Computed values

Within PBEsol, Cr3GaP (P-421m) is found to have a volume of the conventional unit cell of 132.7 Å³, a number of formula units Z of 2 and a volume per atom of 13.27 Å³.

Within PBEsol, CdF2 (cadmium(II) fluoride) (P42/mnm) is found to have a volume of the conventional unit cell of 91.40 Å³ and a number of atoms in the cell of 6.

Within r2SCAN, Ir8Pt3Hg3CdGa3Al6 (Pmm2) is found to have a volume of the conventional unit cell of 364.3 Å³ and a number of formula units Z of 1.

Within r2SCAN, HfPtSn (F-43m) is found to have a volume of the conventional unit cell of 255.4 Å³, a number of atoms in the cell of 12 and a volume per atom of 21.28 Å³.

SrAgBi (P63/mmc) was studied in r2SCAN, where its volume of the conventional unit cell (Z = 2) equals 181.3 Å³.

Within r2SCAN, CO2 (carbon dioxide) (Fm-3m) is found to have a volume of the conventional unit cell of 88.69 Å³, a number of formula units Z of 4 and a volume per atom of 7.391 Å³.

Within r²SCAN+rVV10, Hf2ReS3Se2Te (Cm) is found to have a volume of the conventional unit cell (Z = 2) of 410.3 Å³ and a volume per atom of 22.80 Å³.

TiCuAl (P3m1) was studied in MACE-MPA-0 (machine-learned potential), where its volume of the conventional unit cell equals 45.20 Å³, its number of formula units Z equals 1 and its volume per atom equals 15.07 Å³.

Within r²SCAN+rVV10, TaMn2Ga (Fm-3m) is found to have a volume of the conventional unit cell of 229.2 Å³ and a number of formula units Z of 4.

NiRhAs2Se6 (C2) was studied in rev-vdW-DF2, where its volume of the conventional unit cell (20 atoms) equals 436.6 Å³.

Within r2SCAN, Tb3Al (Pm-3m) is found to have a volume of the conventional unit cell of 107.6 Å³ and a number of atoms in the cell of 4.

Within r²SCAN+rVV10, SO2 (sulphur dioxide) (Aea2) is found to have a volume of the conventional unit cell of 203.5 Å³ and a number of formula units Z of 4.

Within r²SCAN+rVV10, CaAu2 (Imma) is found to have a volume of the conventional unit cell (Z = 4) of 263.4 Å³ and a volume per atom of 21.95 Å³.

CrRh (C2/m) was studied in r2SCAN, where its volume of the conventional unit cell (Z = 4) equals 108.9 Å³.

PbCd2SnSe4 (C2) was studied in r2SCAN, where its volume of the conventional unit cell (32 atoms) equals 821.1 Å³.

CaZrAl4 (F-43m) was studied in r2SCAN, where its volume of the conventional unit cell equals 457.7 Å³ and its number of formula units Z equals 4.